Compound & Space group & System & Functional & Remark & Result \\
\hline
ordered ZrSe$_{0.5}$S$_{1.5}$ & Pmn2$_{1}$, no. 31 & - & r2SCAN+rVV10 & - & stiffness matrix element C$_{44}$ 6.6 GPa; stiffness matrix element C$_{55}$ 6.5 GPa; stiffness matrix element C$_{66}$ 52.4 GPa \\
AgGa3P2Se2 & P-4m2 & - & DFT-r2SCAN & - & min. optical phonon freq. at Γ (imag. as negative) 32.11 1/cm \\
Si(111)/Mo$_{2}$B interface & - & - & r2SCAN with HSE06 band edges & this method failed its lab check & n-type barrier height 0.49 eV; p-type barrier height 0.62 eV \\
K$_{2}$Co(CO$_{3}$)$_{2}$·4H$_{2}$O & P2$_{1}$/c, no. 14 & temp. 300 K & r2SCAN+U+rVV10 & - & median phonon group velocity (heat-carrying modes) 1.9 km s⁻¹ \\
Sr$_{3}$Ag$_{2}$Sn & Cmmm, no. 65 & - & DFT-r2SCAN & - & ħω_p 3.72 eV; Fermi-surface rms average of v$_{F}$ 6.89 ×10⁵ m/s; electrical resistivity times electron MFP 26.1 ×10⁻¹⁶ Ω m²; smallest intraband plasma frequency 2.78 eV; maximum Drude plasma frequency 5.07 eV; figure of merit ρλ along the optimal transport axis 14.8 ×10⁻¹⁶ Ω m² \\
K$_{4}$CdP$_{2}$ & R$\bar{3}$m, no. 166 & - & DFT-HSE06 & - & theoretical smallest direct gap 1.689 eV \\
NbPd$_{9}$Zn$_{2}$ & P4/mmm, no. 123 & - & DFT-r2SCAN & - & minimum palladium–zinc bond distance d$_{min}$ 2.69 Å; minimum niobium–palladium bond distance d$_{min}$ 2.74 Å; NN Pd–Pd separation 2.74 Å \\
CoGaAl$_{2}$ & Cmcm, no. 63 & - & DFT-r2SCAN & - & stiffness matrix element C$_{11}$ 145 GPa; stiffness matrix element C$_{12}$ 94.3 GPa; stiffness matrix element C$_{13}$ 81.4 GPa; stiffness matrix element C$_{22}$ 271 GPa; stiffness matrix element C$_{23}$ 82.8 GPa; stiffness matrix element C$_{33}$ 186 GPa \\